First-principles data

Rb2KCs3O6 [Imm2, orthorhombic], -1.2% equibiaxial strain in (001); HSE06; me*: 0.66 m0
InTi2N [P6_3/mmc, hexagonal]; r2SCAN; bulk modulus B0: 150 GPa
TaCu2AgSe4 [P-42m, tetragonal]; r2SCAN+rVV10 and r2SCAN; electron Fröhlich coupling constant: 0.192; electron polaron stabilization energy: 4.8 meV; electron polaron effective mass: 1.1 m0; hole Fröhlich coupling constant: 0.163; h⁺ polaron binding energy: 4.1 meV; m_pol (holes): 0.76 m0
Co4CaO8 [C2/m, monoclinic]; r2SCAN + spin-orbit coupling; magneto-crystalline anisotropy energy density K_MCA: 0.080 MJ/m³; E_MCA: 0.037 meV per magnetic atom
GaNaTe2(110) surface [I-42d, tetragonal]; r2SCAN+rVV10 (remark: about 0.5 eV more on a face of like energy); VBM depth below vacuum (semi-local functional): 4.93 eV; CBM depth below vacuum (semi-local functional): 3.00 eV
TaFeO4 [C2/m, monoclinic]; r2SCAN+U+rVV10; magnetization M: 0.00 μ_B/atom
SnIr7 [Fm-3m, cubic]; rVV10; E_form: 0.03 eV atom⁻¹
Ca2WO5 [P21/c], electrons; r2SCAN + spin-orbit coupling; thermoelectric power at 300 K and a carrier density of 1e+18 cm⁻³: -684 μV K⁻¹; thermoelectric power at 300 K and a carrier density of 1e+19 cm⁻³: -487 μV K⁻¹; thermoelectric power at 300 K and a carrier density of 1e+20 cm⁻³: -298 μV K⁻¹; thermoelectric power at 300 K and a carrier density of 1e+21 cm⁻³: -136 μV K⁻¹
AgScS2O8 [C2/m, monoclinic]; r2SCAN; phonon cutoff frequency: 1281 1/cm; highest zone-centre LO frequency: 1281 1/cm; average phonon frequency: 478 1/cm; Debye temperature θD from the average phonon frequency: 917 K; largest phonon band gap: 328 1/cm; ZPE: 88.9 meV per atom
SnSc2MnO6 [R3, rhombohedral], at 300 kelvin; r2SCAN+U; phononic part of the thermal conductivity for heat flow along the crystallographic a axis: 9.1 W/(m K); lattice contribution to the b-axis thermal conductivity: 9.1 W/(m K); c-axis lattice thermal conductivity: 9.4 W/(m K)
Ta4ZrS8 [P6_3/mmc, hexagonal]; r2SCAN; nearest-neighbour bond length d(Ta–S): 2.45 Å; nearest-neighbour bond length d(Zr–S): 2.56 Å
ZnTi3N [Cmcm, orthorhombic]; r2SCAN (remark: metallic, and in good metals electrons carry most of the heat); electronic part of the thermal conductivity at 300 K derived from the electrical resistivity via the W–F law: 17 W/(m K); Pugh's ductility index (B/G): 1.51; longitudinal wave velocity: 7.41 km/s; shear wave velocity: 4.39 km/s; average sound velocity: 4.87 km/s; Debye temperature: 608 K; amorphous limit of the lattice thermal conductivity: 1.6 W/(m K)
Ga3Ni4MgY2 [P-4m2, tetragonal]; r2SCAN; logarithmic derivative of the magnetic moment with respect to volume: 2.97; bulk modulus B: 106 GPa
NaSe2 [I-42d, tetragonal]; r2SCAN+rVV10; electron effective mass for density of states calculations: 4.2 m0; effective density of states for electrons at T = 300 K: 2.2e+20 per cm³; energy separation between the two lowest conduction bands: 0.00 eV; effective hole mass: 6.2 m0; valence-band density-of-states effective mass: 16 m0; VB effective density of states at 300 K: 1.6e+21 per cm³
Bi2Li5Cs [P3m1, trigonal]; r2SCAN+D3(BJ); volume: 28.0 Å^3/atom
AlCd2AgS4 [I-42m, tetragonal]; r2SCAN; nearest-neighbour bond length d(Al–S): 2.26 Å; nearest-neighbour bond length d(Cd–S): 2.54 Å; nearest-neighbour bond length d(Ag–S): 2.58 Å
Im-3m Ta(110)/Ia-3 Dy2O3(110) interface; r2SCAN+rVV10; minimum interfacial distance: 2.00 Å; potential step due to the interface dipole: 3.35 eV
YPtGa4 [Cmcm]; r2SCAN; interband imaginary permittivity ε″ at 0.5 eV: 58; interband imaginary permittivity ε″ at 0.75 eV: 48; interband imaginary permittivity ε″ at 1 eV: 40; interband imaginary permittivity ε″ at 1.25 eV: 31; interband imaginary permittivity ε″ at 1.5 eV: 32; interband imaginary permittivity ε″ at 2 eV: 27
NpSc2Cs3Te6 [C2/m, monoclinic]; r2SCAN+rVV10; energy of cohesion: 4.02 eV atom⁻¹; mass density: 5.53 g/cm³; heat of formation with spin-orbit effects included: -1.437 eV atom⁻¹
Al2In2N3As [Cm, monoclinic], with the lattice vectors of In2Al2N3P; HSE06; calculated Eg: 0.00 eV
V2Hf6Ge [Amm2, orthorhombic]; r2SCAN; magnetization M: 0.00 μ_B/atom
GaZnCu2La [I-4m2, tetragonal]; r2SCAN; interband imaginary permittivity ε″ at 0.5 eV: 96; interband imaginary permittivity ε″ at 0.75 eV: 66; interband imaginary permittivity ε″ at 1 eV: 40; interband imaginary permittivity ε″ at 1.25 eV: 31; interband imaginary permittivity ε″ at 1.5 eV: 22; interband imaginary permittivity ε″ at 2 eV: 15
MgCaP2O7 [P-1, triclinic], hole trapped by its own lattice distortion; r2SCAN; energy level above the valence band maximum: 2.82 eV; lattice distortion energy: 1.67 eV; hopping barrier: 0.52 eV
NbCdLaBaO6 [P1, triclinic]; r2SCAN; E_form: -2.93 eV atom⁻¹
ErNaP2S6 [P-1, triclinic]; HSE06 (remark: 4f levels left out); calculated minimum direct band gap: 3.61 eV
LiCl·H2O [Cmcm, orthorhombic], O self-interstitial; r2SCAN with HSE06 band edges; zero-phonon transition energy for electron capture by the q = 0 defect: 3.67 eV; relaxation energy for electron capture in charge state 0: 3.97 eV
Sr3Ba2Sb3 [P6_3/mcm, hexagonal]; r2SCAN+rVV10; calculated electronic band gap Eg with SOC included: 0.00 eV
GaBiTeO6 [P312, trigonal], N-on-O substitution; r2SCAN with HSE06 band edges (remark: further charges may be stable); zero-phonon transition energy for electron capture by the q = 0 defect: 2.44 eV; average vibrational quantum for electron capture by a centre of charge 0: 48 meV
YRhCu [Cmcm]; r2SCAN; Fermi-level density of states: 0.44 per eV per atom
AlIn3Te4 [Pmn2_1, orthorhombic]; r2SCAN+rVV10; number of 5p electrons per tellurium atom in filled states: 4.3; occupied Te 5p band centre relative to EF: -3.11 eV
In3Te2 [R-3m, rhombohedral]; r2SCAN+rVV10; C11: 62.2 GPa; C12: 24.6 GPa; C13: 25.9 GPa; C33: 57.4 GPa; C44: 30.7 GPa; C14: -11.0 GPa
K2PuCl6 [C2/m]; r2SCAN+U; distance to the convex hull: 17 meV per atom; mass density: 3.16 g/cm³